Calculated properties

K2PmSmTe4 (space group P2/m, No. 10) by r2SCAN+rVV10 => first-neighbor distance r(Sm–Te) 3.15 angstrom, first-neighbor distance r(Pm–Te) 3.16 angstrom, first-neighbor distance r(K–Te) 3.48 angstrom
V2GaC (space group P63/mmc, No. 194), +3.6% uniaxial strain parallel to [11-20] by hybrid DFT (HSE06) => density of states within about 0.2 eV of the Fermi energy 0.428 states/eV per atom, strain-induced change in total energy 14.58 meV/atom, σ (uniaxial, tension positive) 10.47 GPa
Y2RuPdAl4 (space group Amm2, No. 38) by DFT (r2SCAN) => single-crystal elastic constant C44 23.1 GPa, single-crystal elastic constant C55 48.8 GPa, single-crystal elastic constant C66 84.3 GPa
La3Zn2 (space group I4/mmm) by DFT-PBEsol => mean atomic volume 26.8 Å^3/atom